Hf6C5 in C2/m was studied in r²SCAN, where its rigidity modulus equals 166 GPa and its Young's modulus E equals 394 GPa.
Within r2SCAN+rVV10, Fm-3m KBr(100) on P212121 Rb2S5(001) is found to have a work of separation W<sub>sep</sub> of 0.278 J/m2, a shortest film–substrate distance of 3.32 Å and an interfacial dipole energy of -0.0470 eV.
I4/mmm HfH2(101) on F-43m ZnS(100) was studied in r2SCAN+rVV10 (remark: this method failed a lab check: work of separation), where its work of separation W<sub>sep</sub> equals 1.51 J/m2.
Within r2SCAN+rVV10 with HSE06 band edges, H vacancy in C28H20Br2HgN8O2 in P-1 (site 2i at 0.21 0.16 0.21) is found to have a ZPL position for electron capture by a center of charge +1 of 1.32 eV, an E<sub>rel</sub> (e⁻ capture at q = +1) of 0.68 eV, a luminescence peak if a centre of charge +1 captures an electron radiatively of 0.63 eV and an emission linewidth at 300 K for electron capture by the +1 charge state of 0.48 eV.